Calculations on PrOs2Si2 (I4/mmm) with r²SCAN yield a mean Bader charge (Pr) of 1.65 e, a mean Bader charge (Os) of -1.44 e and a mean Bader charge (Si) of 0.62 e. Calculations on YBiO4 (C2/c, no. 15) with r²SCAN + SOC (remark: The undoped crystal's own electrons and holes change the coefficient by 10 μV/K or more up to 10¹⁸ per cm³ at 900 K, and the second set's often at heavier doping and lower temperature too. Those values hang on the gap, and on giving electrons and holes the same relaxation time. r2SCAN usually makes a gap too narrow. HSE06 gives these bands a gap of 2.27 eV) yield a undoped Seebeck coefficient with scattering by density of states (900 K) of -686 μV/K. Calculations on Ni6Zn5Ga (P2/m, no. 10) with r²SCAN yield an elastic constant (C44) of 92.0 GPa, an elastic constant (C55) of 42.7 GPa, an elastic constant (C66) of 101 GPa, an elastic constant (C15) of -29.8 GPa, an elastic constant (C25) of 28.0 GPa and an elastic constant (C35) of -0.7 GPa. With r²SCAN, we obtain for CuMnIn4S8 (R3m) (at 300 K) (remark: metallic, and in good metals electrons carry most of the heat; the lattice part leaves out scattering by electrons, so may be too high) a lattice thermal conductivity within one 100 nm grain (a) of 2.1 W/(m K), a lattice thermal conductivity within one 100 nm grain (b) of 2.1 W/(m K) and a lattice thermal conductivity within one 100 nm grain (c) of 2.0 W/(m K). With HSE06, we obtain for InSc3O6 (Cm, no. 8) (at the lattice parameters of InGa3O6) a computed band gap of 5.48 eV. Calculations on ordered In0.5Al0.5N (Pna21, no. 33) with r²SCAN yield a formation energy of -0.85 eV per atom. With r²SCAN + SOC, we obtain for p-type conduction in Ta3S2 (Aem2, no. 39) (remark: The undoped crystal's own electrons and holes change the coefficient by 10 μV/K or more up to 10²⁰ per cm³ at 300 K, up to 10²⁰ at 600 K and up to 10²¹ at 900 K, and the second set's often at heavier doping and lower temperature too. Those values hang on the overlap, and on giving electrons and holes the same relaxation time. r2SCAN can close a real gap. HSE06 gives these bands no gap) a Seebeck coefficient at 300 K (doping 1e+18 per cm³) of 5 μV/K, a Seebeck coefficient at 300 K (doping 1e+19 per cm³) of 10 μV/K, a Seebeck coefficient at 300 K (doping 1e+20 per cm³) of 50 μV/K and a Seebeck coefficient at 300 K (doping 1e+21 per cm³) of 29 μV/K. With r²SCAN, we obtain for Ir4CuAl5 (P4/mmm, no. 123) (remark: metallic, and in good metals electrons carry most of the heat) a bulk over shear modulus of 1.88, a longitudinal sound speed of 5.61 km/s, a transverse sound speed of 3.13 km/s, a mean sound speed of 3.49 km/s, a Debye temperature of 438 K and a minimum lattice thermal conductivity of 1.2 W/(m K). Calculations on C4H4P8 (P21/c, no. 14) with r²SCAN+D3(BJ) yield a density of states within about 0.4 eV of the Fermi level of 0.174 states/eV per atom. Calculations on La2Ge2Bi (Cmmm, no. 65) with r²SCAN+rVV10 (remark: metallic, and in good metals electrons carry most of the heat) yield a bulk over shear modulus of 3.14, a longitudinal sound speed of 3.44 km/s, a transverse sound speed of 1.62 km/s, a mean sound speed of 1.83 km/s, a Debye temperature of 181 K and a minimum lattice thermal conductivity of 0.41 W/(m K). Calculations on PbHgMn2Cl8 (P2/m, no. 10) with HSE06 yield a sizes of the largest moments within atomic spheres (Mn) of 4.51 μB. With r²SCAN + SOC, we obtain for SrCu4As2 (R-3m) (remark: The undoped crystal's own electrons and holes change the coefficient by 10 μV/K or more up to 10²¹ per cm³ at 300 K, up to 10²¹ at 600 K and up to 10²¹ at 900 K, and the second set's often at heavier doping and lower temperature too. Those values, of which some even have their sign reversed, hang on the overlap, and on giving electrons and holes the same relaxation time. r2SCAN can close a real gap. HSE06 gives these bands no gap) a undoped Seebeck coefficient (300 K) of -13 μV/K, a undoped Seebeck coefficient (600 K) of -19 μV/K and a undoped Seebeck coefficient (900 K) of -19 μV/K.